{"formula": "Ge1 S1 Sn1 Te1", "sg": "P4/mmm, tetragonal", "xc": "PBE", "volume of the unit cell [Å³]": 108.0, "number of atoms in the cell": 4, "volume per atom [Å³]": 27.00}
{"formula": "Al2 Ta1", "sg": "Cmmm, orthorhombic", "xc": "r²SCAN", "volume of the unit cell [Å³]": 191.0, "number of atoms in the cell": 12}